Task: estimate the r2SCAN + spin-orbit coupling result for ZrCoPdAl [F-43m, No. 216].
Answer: magnetic anisotropy constant K -0.18 MJ/m³ and magnetocrystalline anisotropy energy -0.068 meV per magnetic atom